{"formula": "As0.23S0.77 glass", "xc": "r²SCAN+rVV10", "remark": "a learned potential made the glass", "ρ [g/cc]": 2.61}